Computed values

| Compound | Space group | Functional | Smallest vertical gap relative to the band gap E_g, both from DD-r2SCANH [eV] |
|---|---|---|---|
| K2CuP | Cmcm | DD-r2SCANH with spin-orbit coupling | 0.10 |
| LuMoO4F | P21/c | DD-r2SCANH with spin-orbit coupling | 0.13 |